Computed values

- WAgCoCu (F-43m): LDA (remark: doubtful) magnetic moment per atom 0.1 μB per atom
- HoPdZn (P-62m): r2SCAN (remark: without LO-TO splitting) highest phonon wavenumber at q = 0 (without LO–TO splitting) 175 1/cm
- NiRhPt (I4mm): r2SCAN 450 nm reflectance 70 %, 550 nm reflectance 73 %, 633 nm reflectance 73 %, 650 nm reflectance 73 %
- YMg4Zn2 (Cmmm): r2SCAN heat of formation -0.2 eV atom⁻¹
- PtAgIn4 (P4/mmm): r2SCAN (ρλ)_max (worst transport axis) 12.3 ×10⁻¹⁶ Ω m²
- beta-silicon nitride, pair made of a substitutional germanium impurity at the silicon site and a substitutional phosphorus impurity at the silicon site: PBE0 binding energy Eb (Ge(Si)^× + P(Si)^• → (Ge(Si)–P(Si))^•, positive means attraction) 0.06 eV, binding energy Eb (Ge(Si)^× + P(Si)′ → (Ge(Si)–P(Si))′, positive means attraction) 0.18 eV
- La3Ni7Rh2 (R-3m): r2SCAN net magnetization 0.14 T, P(EF) -41 %
- AsAl3N3Sb (Cm): MACE-MPA-0 (machine-learned potential) heat of formation -0.7 eV atom⁻¹
- ScAgGa6 (Cmmm): r2SCAN scandium 3d occupation number per atom 2.0, Sc 3d-band center vs. EF (occupied states) -2.17 eV, silver 4d occupation number per atom 9.7, Ag 4d-band center vs. EF (occupied states) -5.63 eV, gallium 4s occupation number per atom 1.2, Ga 4s-band center vs. EF (occupied states) -5.95 eV
- SrLuCuS3 (Cmcm), substitutional lithium impurity at the strontium site, optimal growth conditions for forming the defect: r2SCAN with HSE06 band edges ΔEf(q = 0) with the Fermi energy at the VBM 1.18 eV, ΔEf(q = -1) with the Fermi energy at the VBM 1.23 eV
- BaSrCuSi3 (Fmmm): r2SCAN position of the reflectivity dip 620 nm, dip reflectance 36 %
- scandium tantalate (ScTaO4) (Pnc2), tantalum interstitial: r2SCAN with HSE06 band edges ε(4+/5+) − Ev 3.47 eV, Ec − ε(4+/5+) 1.77 eV, ε(3+/4+) − Ev 3.54 eV, Ec − ε(3+/4+) 1.70 eV, ε(2+/3+) − Ev 3.96 eV, Ec − ε(2+/3+) 1.28 eV
- SrNi3Zn2 (P6/mmm): r2SCAN unscreened plasma energy of the conduction electrons 4.59 eV, smallest principal value of unscreened ħω_p 3.08 eV, lowest volume plasmon energy Ep 7.53 eV, LSPR quality factor −ε′/ε″ (λ = 633 nm) 0.66, solar absorptance of an opaque sample 38 %, luminous transmittance of a 10 nm thick film 38 %
- MgSn2I6 (C2/m): LDA (remark: doubtful: it includes the strain energy of another functional's geometry) heat of formation -1.0 eV atom⁻¹
- TaWRu6 (P4/mmm): HISS+SOC calculated E_gap 0.0 eV
- C10H12N4O3 (P21): r2SCAN+rVV10 carbon 2p occupation number per atom 2.6, VBM-referenced center of mass of the occupied C 2p partial DOS -5.09 eV, hydrogen 1s occupation number per atom 0.7, VBM-referenced center of mass of the occupied H 1s partial DOS -5.41 eV, oxygen 2p occupation number per atom 4.7, VBM-referenced center of mass of the occupied O 2p partial DOS -3.11 eV
- Nd4Mg7Ge6 (C2/m): r2SCAN elastic modulus c11 127 GPa, elastic modulus c12 36.5 GPa, elastic modulus c13 24.8 GPa, elastic modulus c22 130 GPa, elastic modulus c23 39.9 GPa, elastic modulus c33 121 GPa
- La2RuAu (Amm2): r2SCAN colour parameter L* 78, CIELAB a* -1, b* 0.00, metric chroma C*ab 1
- Ce3PuO4Cl4 (P4mm): r2SCAN+U energy above the convex hull 1 meV atom⁻¹, density ρ 6.35 g/cm³
- strontium germanate (SrGeO3) (P-1), p-type conduction: HSE06 (remark: The holes are so heavy that they may hop rather than move in bands, which the calculation assumes) 900 K Seebeck coefficient when doped to 1e+18 carriers per cubic centimeter 797 μV K⁻¹, 900 K Seebeck coefficient when doped to 1e+19 carriers per cubic centimeter 599 μV K⁻¹, 900 K Seebeck coefficient when doped to 1e+20 carriers per cubic centimeter 400 μV K⁻¹, 900 K Seebeck coefficient when doped to 1e+21 carriers per cubic centimeter 200 μV K⁻¹
- Ca2AlWO6 (P21/c): r2SCAN+U Vzz at the Ca nucleus -2.34 ×10²¹ V/m², calcium electric field gradient (EFG) asymmetry parameter 0.50, absolute value of the nuclear quadrupole coupling constant of calcium 2.31 MHz, highest pure quadrupole resonance frequency of calcium 0.481 MHz, Vzz at the Al nucleus 1.63 ×10²¹ V/m², aluminum electric field gradient (EFG) asymmetry parameter 0.19
- Pt2NiPdGe2 (P-4m2): HSE06 (remark: doubtful: it includes the strain energy of another functional's geometry) heat of formation -0.5 eV atom⁻¹
- alpha-gallium oxide (R-3c), gallium vacancy defect: HSE06 zero-phonon transition energy for electron capture by the q = -2 defect 2.65 eV, dFC (electron capture, initial charge state -2) 1.35 eV, average vibrational quantum for electron capture by a centre of charge -2 58 meV, lower limit on the Huang–Rhys factor for electron capture by a center of charge -2 23.1, classical electron capture barrier for charge state -2 0.32 eV, photoluminescence peak energy for radiative recombination of a conduction-band electron with the defect in charge state -2 1.30 eV
- V3Cu2N (P4132): r2SCAN V 3d PDOS at EF (states/eV/V atom) 1.25, Cu 3d PDOS at EF (states/eV/Cu atom) 0.26, N 2p PDOS at EF (states/eV/N atom) 0.10